Calculated properties

1. Lu3Ga5O12 garnet: r2SCAN+U ΔSCF, scaled to measurement estimated energy of Ce³⁺'s lowest 4f-5d absorption 3.07 eV